First-principles data

With r2SCAN, we obtain for TiTaCrRh [P4mm] a reflectance at a wavelength of 450 nm of 52 %, a reflectance at a wavelength of 550 nm of 60 %, a reflectance at a wavelength of 633 nm of 59 % and a reflectance at a wavelength of 650 nm of 58 %. Calculations on SrFeF4 [I4/mcm, no. 140] with r²SCAN+U yield a vibrational Helmholtz free energy at 50 K of 42 meV atom⁻¹, a vibrational Helmholtz free energy at 100 K of 39 meV atom⁻¹, a vibrational Helmholtz free energy at 200 K of 23 meV atom⁻¹, a vibrational Helmholtz free energy at 298 K of -1 meV atom⁻¹, a vibrational Helmholtz free energy at 600 K of -119 meV atom⁻¹ and a vibrational Helmholtz free energy at 1000 K of -333 meV atom⁻¹. Calculations on Cr3C2 [R-3c] with HSE06 yield a mean density of states in a window of roughly ±0.2 eV centred on EF of 0.804 states/eV per atom. With r²SCAN shifted to the HSE06 gap, we obtain for KIn3Cr2O8(OH)6 [R-3m, no. 166] a lowest photon energy with direct absorption coefficient α_dir ≥ 1 μm⁻¹ of 4.09 eV, a computed absorption onset energy minus bandgap of 0.02 eV, a lowest photon energy with direct absorption coefficient α_dir ≥ 10 μm⁻¹ of 4.37 eV, a direct absorption coefficient at 589 nm of 0.00 per μm and an ideal solar cell efficiency for a 0.5 μm thick absorber with direct absorption only of 0.0 %. With r2SCAN, we obtain for Mg4CrPd15 [P4/mmm, no. 123] a mean atomic volume of 15.1 Å³/atom. With r2SCAN, we obtain for BaSr2Au4 [Immm, no. 71] an absolute value of eQV_zz/h at the strontium nucleus of 8.54 MHz and a highest ν_NQR(Sr) of 1.37 MHz. Calculations on Ba2CoRuO6 [C2/m, no. 12] with r²SCAN+U yield a Ba root mean square displacement (1D RMSD) at 298 K of 0.084 angstrom, a Co root mean square displacement (1D RMSD) at 298 K of 0.065 angstrom, a Ru root mean square displacement (1D RMSD) at 298 K of 0.058 angstrom and an O root mean square displacement (1D RMSD) at 298 K of 0.084 angstrom. Calculations on Rb2K2O(NO2)2 [Immm, no. 71] with r²SCAN shifted to the HSE06 gap yield a computed absorption onset energy minus bandgap of 0.23 eV, a lowest photon energy with direct absorption coefficient α_dir ≥ 10 μm⁻¹ of 6.27 eV, a direct absorption coefficient at 589 nm of 2.4 per μm and an ideal solar cell efficiency for a 0.5 μm thick absorber with direct absorption only of 19.9 %. Calculations on Cu7Zn3 [C2/m, no. 12] with r2SCAN yield an orbital-resolved DOS at EF for Cu 3d (eV⁻¹ per Cu atom) of 0.088 and an orbital-resolved DOS at EF for Zn 3d (eV⁻¹ per Zn atom) of 0.007. Calculations on SmPt2Ge2 [P4/nmm, no. 129] with r2SCAN yield a reflectance at a wavelength of 450 nm of 39 %, a reflectance at a wavelength of 550 nm of 45 %, a reflectance at a wavelength of 633 nm of 55 % and a reflectance at a wavelength of 650 nm of 56 %. Calculations on HfTiRh6 [P4/mmm, no. 123] with r2SCAN yield a mean density of states in a window of roughly ±0.2 eV centred on EF of 0.848 states/eV per atom. Calculations on La3N2 [R-3m, no. 166] with LDA yield a minimum optical phonon frequency ω_min at the Γ point (imaginary modes negative) of 65.17 1/cm. Calculations on double hexagonal close-packed iron(I) hydride with r2SCAN yield a computed bandgap of 0.00 eV. Calculations on Ba9Al4 [I4/m] with r2SCAN yield a saturation magnetization of 0.007 T and a Fermi-level spin polarization of -18 %. With r2SCAN, we obtain for LaAu2GaSi [P4/nmm, no. 129] an absolute value of eQV_zz/h at the gallium nucleus of 18.3 MHz, a highest ν_NQR(Ga) of 9.13 MHz and a ηQ(Si) of 0.00. Calculations on NaSr2CsCl6 [R3] with PBEsol yield a bulk elastic modulus of 21 GPa. Calculations on Zr3BrCl7 [P3m1, no. 156] with r²SCAN+rVV10 yield a shortest Zr–Cl distance of 2.52 angstrom and a shortest Zr–Br distance of 2.72 angstrom. Calculations on GeSb4S7 [P21/m, no. 11] (300 K) with r²SCAN+rVV10 yield an ω at 50% κph accumulation of 34 1/cm and an ω at 90% κph accumulation of 100 1/cm. With r²SCAN + spin-orbit coupling, we obtain for conduction electrons in MgHfN2 [Pnma, no. 62] a (PF/τ)_max (300 K) of 6.9 ×10¹⁰ W/(m K² s), a (PF/τ)_max (600 K) of 17 ×10¹⁰ W/(m K² s) and a (PF/τ)_max (900 K) of 29 ×10¹⁰ W/(m K² s). With r²SCAN+rVV10, we obtain for beta-bismuth(I) iodide [C2/m, no. 12] a bulk elastic modulus of 16 GPa. With r2SCAN, we obtain for ThCr2Si2-type SrCo2P2 (0 0 1) (a half-occupied layer of Sr termination above P) a WF of 1.83 eV. Calculations on C4H8N12O6 [P21/c, no. 14] with r²SCAN+rVV10 yield a Bader partial charge averaged over C sites of 1.41 e, a Bader partial charge averaged over H sites of 0.47 e, a Bader partial charge averaged over O sites of -0.58 e and a Bader partial charge averaged over N sites of -0.49 e. With r2SCAN, we obtain for ZrPN3 [C2/c] (at 300 K) a median mean free path (MFP) of heat-conducting phonons of 58 nm, a median group velocity vg of the heat carriers of 4.5 km/s and a median phonon lifetime (heat-carrying modes) of 12 ps. With HSE06, we obtain for Gd on Hf's site in amorphous HfSiO4 (remark: this method missed its lab check; a learned potential made the glass; only 3 of 6 sites gave a value) a trap level σ over sites (vertical transition -1 → 0, energies from Ev) of 0.09 eV. Calculations on a-Al18.6Si7.4Hf6.7La4.5O62.8 with r²SCAN+rVV10 (remark: a learned potential made the glass) yield a ρ of 4.87 g/cm^3. With r2SCAN, we obtain for Ta3CoAl2N [Fd-3m, no. 227] a modulus of rigidity of 156 GPa, a Young's modulus of 381 GPa, a Poisson ratio of 0.22, a mass density of 11.8 g/cm^3, a modulus of hydrostatic compression of 228 GPa and a universal anisotropy index (5G_V/GR + KV/KR − 6) of 0.00. With r²SCAN+rVV10, we obtain for CeAgI4 [P2/m, no. 10] a formation energy per atom of -1.13 eV/atom. With r²SCAN+rVV10, we obtain for K2UPuTe4 [P2/m] a saturation magnetization of 0.32 T and a Fermi-level spin polarization of 100 %. With r²SCAN+rVV10, we obtain for Sn2HfSiO6 [R3, no. 146] (ε_biax = -1% in the (0001) plane) a minimum optical phonon frequency ω_min at the Γ point (imaginary modes negative) of 119.1 1/cm. Calculations on Pd16AgAu [C2/m, no. 12] with GFN1-xTB (tight binding) yield a mean atomic volume of 16.2 Å³/atom. With WC, we obtain for CrIr3 [Pm-3m, no. 221] a mean density of states in a window of roughly ±0.2 eV centred on EF of 0.715 states/eV per atom, an average vF of 5.769 10⁵ m/s, a spin polarization near EF of 39.63 % and a largest single-site spin moment (m_max) of 1.532 μB. With r2SCAN, we obtain for Mg4Pd2Ga5 [P2/m, no. 10] a stiffness matrix element C11 of 143 GPa, a stiffness matrix element C12 of 43.7 GPa, a stiffness matrix element C13 of 64.6 GPa, a stiffness matrix element C22 of 89.3 GPa, a stiffness matrix element C23 of 35.6 GPa and a stiffness matrix element C33 of 127 GPa.